DFT results

Q: What does HSE give for Sb 3d5/2 in hexagonal GeSb4Te7?
A: The binding energy with respect to the top of the valence band is 526.17 eV.

Task: estimate the HSE result for Ge 3d5/2 in stannite ZnCu2GeS4 (I-42m).
Answer: binding energy with respect to the top of the valence band 30.17 eV

Q: What does r²SCAN give for Cu 2p in sulvanite-type VCu3Se4 (reference: copper, in space group 225)?
A: The binding energy with respect to the top of the valence band is 932.67 eV, the XPS chemical shift is -0.03 eV, the initial-state core-level shift is -0.59 eV and the final-state screening contribution to the chemical shift is 0.56 eV.

Task: estimate the r²SCAN result for Ag 3d in Ag2S3 (Fdd2) (reference: silver, in space group 225).
Answer: binding energy with respect to the top of the valence band 368.53 eV, XPS chemical shift 0.23 eV, initial-state core-level shift -0.53 eV and final-state screening contribution to the chemical shift 0.77 eV

Task: estimate the HSE result for the Ta 4f7/2 core level of Ta2W2O11 (R-3m).
Answer: binding energy with respect to the top of the valence band 22.75 eV

Task: estimate the HSE result for the O 1s core level of BaTi2O5 (Pnma).
Answer: binding energy with respect to the top of the valence band 526.26 eV

Q: What does r²SCAN give for As 3d in AlSr3As3 (Cmce) (reference: arsenic, in space group 166)?
A: The binding energy with respect to the top of the valence band is 39.37 eV, the XPS chemical shift is -2.33 eV, the initial-state core-level shift is -2.81 eV and the final-state screening contribution to the chemical shift is 0.48 eV.

Task: estimate the r²SCAN result for Si 2p in dehydroxylated pyrophyllite (Al2Si4O11) (reference: silicon, in space group 227).
Answer: binding energy with respect to the top of the valence band 101.34 eV, XPS chemical shift 2.55 eV, initial-state core-level shift -0.17 eV and final-state screening contribution to the chemical shift 2.72 eV

Task: estimate the r²SCAN result for As 3d in chalcopyrite BeGeAs2 (reference: arsenic, in space group 166).
Answer: binding energy with respect to the top of the valence band 40.71 eV, XPS chemical shift -0.99 eV, initial-state core-level shift -1.36 eV and final-state screening contribution to the chemical shift 0.37 eV

Task: estimate the HSE result for Ga 2p3/2 in ordered In0.5Ga1.5O3 (P-1).
Answer: binding energy with respect to the top of the valence band 1111.83 eV

Task: estimate the HSE result for the Ga 2p3/2 core level of GaAl3O6 (R-3).
Answer: binding energy with respect to the top of the valence band 1111.81 eV

Task: estimate the HSE result for the Ta 4f7/2 core level of K3TaF8 (P63mc).
Answer: binding energy with respect to the top of the valence band 25.19 eV